Computed values

According to r2SCAN+rVV10, orthorhombic Sr$_{3}$As$_{2}$ (tristrontium diarsenide) [Immm] (remark: doubtful: the gap is so narrow that the bands may be inverted) has a mean electron mass of 0.17 m_e.
According to r²SCAN, Sc6NiSe2 [P-62m] has an interband ε2 (0.5 eV) of 47, an interband ε2 (0.75 eV) of 33, an interband ε2 (1 eV) of 24, an interband ε2 (1.25 eV) of 27, an interband ε2 (1.5 eV) of 22 and an interband ε2 (2 eV) of 14.
According to r²SCAN, ZrTiGa [P63/mmc] has a reflectance (450 nm) of 53 %, a reflectance (550 nm) of 52 %, a reflectance (633 nm) of 52 % and a reflectance (650 nm) of 53 %.
At the r²SCAN level, rhombohedral ordered LiTa$_{0.5}$Nb$_{0.5}$O$_{3}$ [R3] shows a hole Frohlich coupling of 3.61, a hole polaron binding of 320 meV, a hole polaron mass of 5.2 m_e and a mean longitudinal polar phonon of 84 meV.
According to r2SCAN with HSE06 band edges, V2Ga5 on SiGe(110) (remark: this method failed its lab check) has an electron barrier of 0.79 eV and a hole barrier of 0.24 eV.
According to r²SCAN, Sr2Rh2CuGe3 [Amm2] has a plasma frequency of 3.14 eV, a rms Fermi velocity of 3.81 ×10⁵ m/s, a resistivity times mean free path of 21.0 ×10⁻¹⁶ Ω m², a lowest plasma frequency of 2.80 eV, a highest plasma frequency of 3.60 eV and a resistivity times mean free path along best axis of 17.3 ×10⁻¹⁶ Ω m².
At the r2SCAN and r2SCAN+rVV10 level, rhombohedral CdS (cadmium monosulfide) [R3m] (remark: signs depend on the cell's orientation) shows an electrons' part of the Pockels coefficient (r33) of -1.89 pm/V, an electrons' part of the Pockels coefficient (r13) of 1.00 pm/V, an electrons' part of the Pockels coefficient (r51) of 0.99 pm/V and an electrons' part of the Pockels coefficient (r22) of -0.56 pm/V.
According to r²SCAN, orthorhombic ordered Ba$_{0.75}$Sr$_{0.25}$S$_{0.25}$Se$_{0.75}$ [Pmmm] has a mean distance from Sr to its 6 nearest neighbours of 3.211 Å.